Calculated properties

Task: estimate the r²SCAN+U result for tetragonal Rb₂PuO₄ in I4/mmm, tetragonal.
Answer: Rb 4p electron count per atom (filled states) 5.9, centroid of the occupied Rb 4p PDOS (E_VBM = 0) -10.06 eV, Pu 6d electron count per atom (filled states) 1.7, centroid of the occupied Pu 6d PDOS (E_VBM = 0) -3.56 eV, Pu 5f electron count per atom (filled states) 4.7 and centroid of the occupied Pu 5f PDOS (E_VBM = 0) -2.17 eV

Q: What does r2SCAN give for monoclinic Mg₂In₃Ga₄ in C2/c, monoclinic?
A: The Ga 4p electron count per atom (filled states) is 2.1 and the centre of gravity of the occupied Ga 4p states with respect to the Fermi energy is -3.48 eV.

Q: What does r2SCAN give for rhombohedral Pa₄NpO₁₀ in R-3m, rhombohedral?
A: The Np 5f electron count per atom (filled states) is 4.1, the centre of gravity of the occupied Np 5f states with respect to the Fermi energy is -0.76 eV, the O 2p electron count per atom (filled states) is 4.6 and the centre of gravity of the occupied O 2p states with respect to the Fermi energy is -5.96 eV.

Task: estimate the r2SCAN result for orthorhombic Y₂Zn₅In in Cmcm, orthorhombic.
Answer: In 5p electron count per atom (filled states) 3.1 and centre of gravity of the occupied In 5p states with respect to the Fermi energy -2.03 eV